Simulation summary

[WC] monoclinic hafnium monoboride (HfB) [P2₁/m, no. 11]: density of electronic states g(E) within roughly 0.4 eV on either side of the Fermi level = 0.537 states/eV per atom
[HSE06 hybrid DFT] orthorhombic Y₃Au₃Ag₃Al₂Ga [Imm2, no. 44], uniaxial strain ∥ [001]: +3.6%, transverse dimensions constant: density of electronic states g(E) within roughly 0.4 eV on either side of the Fermi level = 0.315 states/eV per atom